AsGeTe3 in No. 162
functional: r²SCAN+rVV10
single-layer ionisation potential: 5.13 eV
χ (monolayer): 4.10 eV
monolayer thickness excluding van der Waals radii: 3.74 Å
layer strain upon isolation from the bulk: -0.4 %
basal spacing of the crystal: 7.11 Å
closest interlayer contact distance: 3.95 Å

Au2CuInO6 in No. 15
functional: r²SCAN+rVV10
single-layer ionisation potential: 6.81 eV
χ (monolayer): 5.91 eV
monolayer thickness excluding van der Waals radii: 1.87 Å
basal spacing of the crystal: 3.40 Å
closest interlayer contact distance: 2.63 Å